NbFe4Si2(211) slab (space group P4_2/mnm)
functional: r2SCAN
surface energy: 2.09 J/m²

Sr4CdInSi2 (space group Pmm2), 1 + 1 superlattice
functional: revTPSS
theoretical band gap: 0.00 eV

Sr3Mo2O7 (space group C2/c)
functional: r2SCAN+U
volume: 13.8 Å³ per atom

AgCuIn2Te4 (space group I-42m)
functional: r2SCAN+rVV10
theoretical least direct gap with spin-orbit coupling: 0.06 eV

vacancy-ordered layered perovskite Cs3Bi2Br9, CB electrons
functional: HSE06 + spin-orbit coupling
Seebeck coefficient at 600 K (doping 1e+18 per cm³): -556 μV/K
Seebeck coefficient at 600 K (doping 1e+19 per cm³): -359 μV/K
Seebeck coefficient at 600 K (doping 1e+20 per cm³): -178 μV/K
Seebeck coefficient at 600 K (doping 1e+21 per cm³): -39 μV/K

Hf2TiZnN (space group P4/mmm)
functional: r2SCAN
resistivity times mean free path along worst axis: 18.6 ×10⁻¹⁶ Ω m²

CsHS2O6F2 (space group C2/c)
functional: r2SCAN shifted to the HSE06 gap
onset of direct absorption at 1 per μm: 8.93 eV
theoretical onset above band gap: 1.13 eV
onset of direct absorption at 10 per μm: 9.96 eV
direct absorption at 589 nm: 0.00 per μm
efficiency of an ideal solar cell 0.5 μm thick by direct absorption: 0.0 %

Y3Rh (space group Pnma)
functional: r2SCAN
energy of formation: -0.52 eV per atom